Calculated properties

Within r2SCAN+rVV10, Cu3Au-type InLa₃ is found to have a unit cell volume of 128.0 Å³ and a number of atoms in the cell of 4.

Within MACE-MPA-0 (machine-learned potential), CdSn₂Te₃ [I4/mmm] is found to have a unit cell volume of 377.5 Å³, a number of formula units Z of 2 and a volume per atom of 31.46 Å³.

Within GGA-PBEsol, RbAlSi2O6 [C2221] is found to have a unit cell volume of 623.2 Å³ and a number of atoms in the cell of 40.

Fe6AuSn4 [R-3m] was studied in PET-OMat-S (machine-learned potential), where its volume of the conventional unit cell (hexagonal axes) equals 546.2 Å³ and its number of atoms in the cell equals 33.

AuCN [P6mm] was studied in r2SCAN+D3(BJ), where its cell volume V (3 atoms) equals 49.32 Å³.

Ga₆InN₇ [R3m] was studied in GGA-PBEsol, where its unit-cell volume (hexagonal axes, Z = 3) equals 500.9 Å³ and its volume per atom equals 11.93 Å³.

Within r²SCAN, fluorite-type CoSi₂ is found to have a cell volume of 150.0 Å³, a number of atoms in the cell of 12 and a volume per atom of 12.50 Å³.

Within r²SCAN, CuHHoP [P4/nmm] is found to have a cell volume (Z = 2) of 108.4 Å³ and a volume per atom of 13.55 Å³.

MnSi₂ [I4/mcm] was studied in r²SCAN, where its volume of the unit cell (Z = 4) equals 148.0 Å³.

Within GGA-PBEsol, Nb₁₁Ru [Immm] is found to have a unit cell volume of 409.9 Å³, a number of formula units Z of 2 and a volume per atom of 17.08 Å³.

CaBiHgO3 [P-3m1] was studied in r2SCAN+rVV10, where its unit-cell volume equals 207.4 Å³ and its number of atoms in the cell equals 12.

As₃B₂GaInSb [P1] was studied in MACE-MPA-0 (machine-learned potential), where its unit cell volume (16 atoms) equals 329.6 Å³.

Fe₁₁O₁₆ [R3̄m] was studied in r2SCAN+U, where its cell volume (hexagonal axes) equals 882.9 Å³ and its number of formula units Z equals 3.

rock-salt LaAs [Fm-3m] was studied in r²SCAN, where its cell volume (8 atoms) equals 238.5 Å³.

Within GGA-PBEsol, Ba₄Bi₄MgZn [I222] is found to have a volume of the conventional unit cell of 746.1 Å³, a number of formula units Z of 2 and a volume per atom of 37.30 Å³.

Bi12SiO20 [I23] was studied in MS2, where its unit cell volume equals 1025 Å³ and its number of atoms in the cell equals 66.